Calculated properties

* La₃PtSi₃ (lanthanum platinum silicide) in Imm2: r2SCAN ρλ along the worst axis 139 ×10⁻¹⁶ Ω m², spin polarization of the current 15 %
* W-Rh-Cu compound W₂Rh₉Cu in P4/mmm: r2SCAN ρλ along the worst axis 16.1 ×10⁻¹⁶ Ω m²
* Mg-In compound Mg₃In in I4/mmm: r2SCAN ρλ along the worst axis 9.86 ×10⁻¹⁶ Ω m²
* Sr2Pd4SnGe3 in P-4m2: r2SCAN ρλ along the worst axis 44.8 ×10⁻¹⁶ Ω m²
* V₆CN₂ in P4₂/mnm: r2SCAN ρλ along the worst axis 11.7 ×10⁻¹⁶ Ω m², spin polarization of the current -7 %
* MgZrAg2 in P4/mmm: r2SCAN ρλ along the worst axis 12.9 ×10⁻¹⁶ Ω m², spin polarization of the current -1 %
* ordered Hf₀.₅Ti₂.₅Fe₂ in P4/mmm: r2SCAN ρλ along the worst axis 42.9 ×10⁻¹⁶ Ω m²
* Ti2Nb6Sn in C2/m: r2SCAN ρλ along the worst axis 17.3 ×10⁻¹⁶ Ω m²
* Pt-Al compound Pt₃Al in P4/mbm: r2SCAN ρλ along the worst axis 18.8 ×10⁻¹⁶ Ω m²
* Y-Ni-Sn compound Y₃Ni₆Sn₅ in Immm: r2SCAN ρλ along the worst axis 19.4 ×10⁻¹⁶ Ω m²
* Ti-Nb-Fe compound Ti₅NbFe₄ in P4/mmm: r2SCAN ρλ along the worst axis 39.5 ×10⁻¹⁶ Ω m²
* YHf2Pt2 in I4/mmm: r2SCAN ρλ along the worst axis 16.6 ×10⁻¹⁶ Ω m²
* Ti₆GeN in R3̄m: r2SCAN ρλ along the worst axis 30.7 ×10⁻¹⁶ Ω m²
* 1T-tantalum(IV) selenide: r2SCAN+rVV10 ρλ along the worst axis 39.7 ×10⁻¹⁶ Ω m²
* K₃Cr₂HfSe₆ (potassium chromium hafnium selenide) in C2/m: r2SCAN+rVV10 ρλ along the worst axis 204 ×10⁻¹⁶ Ω m², spin polarization of the current 100 %
* Cu₇O₂₀Te₂S₂ in P1̄: r2SCAN ρλ along the worst axis 309 ×10⁻¹⁶ Ω m², spin polarization of the current 100 %